Simulation summary

When Mg3Bi7 intermetallic (R-3m) is calculated with r²SCAN+rVV10, the unit-cell volume (hexagonal axes, Z = 6) is 1961 Å³. We ran r²SCAN+rVV10 on Cs3Na2LaCl9 (cesium sodium lanthanum chloride) (P-3m1) and found that its unit-cell volume is 473.7 Å³ and its number of formula units Z is 1. When Y8CoIr3Pd2 intermetallic (Pm) is calculated with HSE06, the unit-cell volume is 315.0 Å³ and the number of atoms in the cell is 14. We ran GFN1-xTB (tight binding) on FeSi-type cobalt monosilicide and found that its unit-cell volume is 91.97 Å³, its number of formula units Z is 4 and its volume per atom is 11.50 Å³. We ran PET-OMat-S (machine-learned potential) on ordered Ga0.5Al0.5N (P4/mmm) and found that its unit-cell volume is 36.39 Å³, its number of atoms in the cell is 4 and its volume per atom is 9.097 Å³. We ran SevenNet-0 (machine-learned potential) on CrBiO3 (chromium bismuth oxide) (Pm-3m) (remark: not the ground state) and found that its unit-cell volume is 60.34 Å³, its number of formula units Z is 1 and its volume per atom is 12.07 Å³. We ran BEEF-vdW on Li3Cu2O4 (lithium copper oxide) (C2/m) and found that its unit-cell volume (18 atoms) is 189.5 Å³. When Ca3Ag2Ga (P4/mmm) is calculated with AM05, the unit-cell volume is 143.6 Å³, the number of atoms in the cell is 6 and the volume per atom is 23.93 Å³. We ran LDA on MgB2Te4 (I4/m) and found that its unit-cell volume is 339.8 Å³ and its number of atoms in the cell is 14. We ran PBEsol on TaRhNi2 (P4/mmm) and found that its unit-cell volume (Z = 1) is 50.93 Å³ and its volume per atom is 12.73 Å³. When SnSi2C3 (P3m1) is calculated with LDA, the unit-cell volume (6 atoms) is 70.46 Å³. We ran vdW-DF2 on Co2TiGa (Fm-3m) and found that its unit-cell volume is 211.5 Å³ and its number of atoms in the cell is 16. When Sn2Nb2O7 (C2/c) is calculated with r2SCAN, the unit-cell volume (Z = 4) is 671.9 Å³. We ran PET-OMat-S (machine-learned potential) on YZr4Mn5 (P4/mmm) and found that its unit-cell volume (10 atoms) is 169.2 Å³. We ran r2SCAN on bismuth(III) oxide (P3_2) and found that its unit-cell volume (15 atoms) is 310.1 Å³. When Er2CdS4 spinel is calculated with PBE, the unit-cell volume is 1411 Å³ and the number of atoms in the cell is 56. When AlBAsSb (R3m) is calculated with r²SCAN+rVV10, the unit-cell volume (hexagonal axes, Z = 3) is 252.7 Å³. When wurtzite aluminium phosphide (P6_3mc) is calculated with r2SCAN, the unit-cell volume (Z = 2) is 81.97 Å³. When TaNbS5 (tantalum niobium sulfide) (C2) is calculated with PET-OMAD-S (machine-learned potential), the unit-cell volume (Z = 4) is 569.2 Å³. When Cd2ZnS2Te (P1) is calculated with Stillinger-Weber (force field), the unit-cell volume is 309.3 Å³, the number of atoms in the cell is 12 and the volume per atom is 25.78 Å³. When Sc8Fe2Ga intermetallic (C2/m) is calculated with r2SCAN, the unit-cell volume (Z = 2) is 466.0 Å³ and the volume per atom is 21.18 Å³. We ran r²SCAN+rVV10 on K4AuI3 (potassium gold iodide) (Cmmm) and found that its unit-cell volume (16 atoms) is 660.0 Å³ and its volume per atom is 41.25 Å³. We ran Stillinger-Weber (force field) on zinc-blende cadmium selenide and found that its unit-cell volume is 221.4 Å³, its number of formula units Z is 4 and its volume per atom is 27.68 Å³. When europium (Im-3m) is calculated with rVV10, the unit-cell volume (2 atoms) is 78.00 Å³. When AuAlF4 (gold aluminum fluoride) (Cmmm) is calculated with PET-MAD-S 1.6+D3(BJ) (machine-learned potential), the unit-cell volume (Z = 2) is 162.7 Å³ and the volume per atom is 13.56 Å³. When body-centered cubic potassium metal is calculated with PBE+D4, the unit-cell volume is 141.2 Å³, the number of atoms in the cell is 2 and the volume per atom is 70.62 Å³. We ran HSE06+D3 on Na5Al3F14 (P4/mnc) and found that its unit-cell volume is 495.9 Å³ and its number of atoms in the cell is 44. We ran SevenNet-0+D3(BJ) (machine-learned potential) on yavapaiite-type BaSnP2O8 and found that its unit-cell volume is 343.7 Å³ and its number of atoms in the cell is 24. We ran MACE-MPA-0+D3(BJ) (machine-learned potential) on CuAgAl2Se4 (copper silver aluminum selenide) (I-4) and found that its unit-cell volume (Z = 2) is 365.3 Å³ and its volume per atom is 22.83 Å³. We ran PBEsol on Mg6WSeO12 (R-3) and found that its unit-cell volume (hexagonal axes) is 632.3 Å³ and its number of formula units Z is 3. We ran r2SCAN on Sr2(BH4)3Cl (Cmcm) and found that its unit-cell volume is 866.9 Å³ and its number of formula units Z is 4. When Au8Sn intermetallic (I4/mmm) is calculated with PBEsol, the unit-cell volume (Z = 2) is 316.6 Å³ and the volume per atom is 17.59 Å³.